{"formula": "Lu2MoO6", "sg": "C2/c", "xc": "r²SCAN", "conventional cell volume [Å³]": 877.0, "number of atoms in the cell": 72, "volume per atom [Å³]": 12.18}
{"formula": "calcium magnesium nickel nitride (Ca₂MgNi₃N₃)", "sg": "#38", "xc": "r²SCAN", "unit-cell volume (Z = 2) [Å³]": 257.4, "volume per atom [Å³]": 14.30}
{"formula": "potassium molybdate (K₂MoO₄)", "sg": "#70", "xc": "PBEsol", "unit cell volume (Z = 8) [Å³]": 1078, "volume per atom [Å³]": 19.25}
{"formula": "CdI2-type germanium disulfide", "xc": "LDA", "volume of the unit cell (Z = 1) [Å³]": 55.73}
{"formula": "Hf₃Rh₂PdAl₃ intermetallic", "sg": "#189", "xc": "r²SCAN", "volume of the unit cell (Z = 1) [Å³]": 152.8}
{"formula": "barium platinum antimonide (BaPtSb)", "sg": "#62", "xc": "r²SCAN", "unit cell volume [Å³]": 317.3, "number of formula units Z": 4}
{"formula": "CoPd₂AuSn₄ intermetallic", "sg": "#10", "xc": "r²SCAN", "unit-cell volume [Å³]": 158.2, "number of atoms in the cell": 8}
{"formula": "BaAu2SiTe4", "sg": "I222", "xc": "LC-ωPBE", "volume of the conventional unit cell (Z = 2) [Å³]": 530.0}
{"formula": "rubidium potassium cadmium telluride (RbKCdTe₂)", "sg": "#119", "xc": "r²SCAN", "unit-cell volume (10 atoms) [Å³]": 395.6, "volume per atom [Å³]": 39.56}
{"formula": "Sn₂SiS₃Se₃", "sg": "#156", "xc": "rVV10", "volume of the conventional unit cell [Å³]": 214.4, "number of atoms in the cell": 9, "volume per atom [Å³]": 23.82}
{"formula": "CuPt-ordered InGaAs₂", "sg": "#160", "xc": "r²SCAN", "volume of the unit cell (hexagonal axes) [Å³]": 307.4, "number of atoms in the cell": 12}
{"formula": "zinc mercury sulfide (ZnHg₃S₄)", "sg": "#38", "xc": "Stillinger-Weber (force field)", "unit-cell volume [Å³]": 379.9, "number of formula units Z": 2}